Mg(ClO3)2·2H2O [P21/c] by r²SCAN+rVV10 -> electron effective mass 2.60 m0
BiGeSbO6 [P312] by r²SCAN -> electron effective mass 0.45 m0
MgCdHgS3 [P-4m2] by r²SCAN -> electron effective mass 0.18 m0
Ca3Ga2As4 [Pnnm] by r²SCAN -> electron effective mass 0.16 m0
Na3Co(CO3)2Cl [Fd-3] by r²SCAN+U -> electron effective mass 9.60 m0
C34H28CaN2O8P2 [C2] by r²SCAN+rVV10 -> electron effective mass 5.50 m0
InIr2O6 [P21/m] by r²SCAN -> electron effective mass 3.30 m0
SnCd3S4 [Pm] by LDA (remark: doubtful) -> electron effective mass 0.42 m0